Simulation summary

CoTiB4 [Pbam]
functional: r2SCAN
highest Γ-point phonon frequency without LO–TO splitting: 1075 cm-1
frequency of the lowest-lying optical mode: 116 cm-1
r.m.s. frequency √⟨ω²⟩ of the vibrational modes: 567 cm-1